Crystal, Space group, Case, Theory, Remark, Result
Zn2InAsO6, C2/c, -, DFT-r2SCAN, -, bulk modulus divided by modulus of rigidity 2.75; longitudinal wave velocity 6.25 km s⁻¹; shear sound velocity 3.09 km s⁻¹; average acoustic velocity 3.47 km s⁻¹; Debye temperature θ_D 460 K; minimum lattice thermal conductivity 1.4 W/m-K
Fe19Si12O48, P-1, -, r2SCAN+U, -, V/N 11.0 Å³/atom
hexagonal CaCs₆S₄, "P6₃mc, #186", -, r2SCAN+rVV10, -, valence-band hole effective mass within the ab plane 1.7 m0; m_h* (∥ c) 1.9 m0
Cs3ZnF6, C2/m, -, DFT-HSE06, -, highest Zn on-site moment magnitude within atom-centered spheres 0.28 Bohr magnetons; highest F on-site moment magnitude within atom-centered spheres 0.23 Bohr magnetons
beta-silicon nitride, "P6₃/m, #176", P–Ti complex (P(Si)–Ti(Si)), PBE0, -, ε(0/+) − E_v 3.22 eV; ε(2-/0) − E_v 4.77 eV
a-Te₃₃.₃₃O₆₆.₆₇, -, "Cu in an interstitial position, average over sites", DFT-HSE06, this method failed its lab check; a learned potential made the glass, ε(+/2+) − E_v 1.64 eV; E_c − ε(+/2+) 2.29 eV; ε(0/+) − E_v 2.89 eV; E_c − ε(0/+) 1.04 eV; ε(-/0) − E_v 1.97 eV; E_c − ε(-/0) 1.95 eV
orthorhombic Cu₂F₆NaRb, "Pmmm, #47", -, r2SCAN+U, -, formation energy from the elements -2.31 eV per atom
L12 InPt₃, "Pm3̄m, #221", absolute temperature 600 K, DFT-r2SCAN, -, median mean free path of heat carriers 5.7 nm; median group velocity of heat-carrying phonons 1.7 km s⁻¹; median lifetime of heat-carrying phonons 3.2 ps
trigonal Al₂Cu₃Hf₂Ni, "P3m1, #156", "(112̄0) surface plane, 8.3-Å-thick slab", DFT-HSE06, -, electron work function 4.52 eV
monoclinic La₁₅Ni₈O₃₂, "Cm, #8", -, r2SCAN+U, -, calculated full band gap of the gapped spin channel 3.02 eV
K2MgZnF6, P4/mmm, -, DFT-r2SCAN, -, shortest Mg–F distance 1.98 Å; shortest Zn–F distance 2.01 Å; shortest K–F distance 2.84 Å
orthorhombic C₄Si₃Ti, "Pmm2, #25", ε_biax = -0.5% in the (001) plane, SevenNet-l3i5 (machine-learned potential), -, elastic strain energy 0.409 meV per atom; mean biaxial stress (tension positive) -1.194 GPa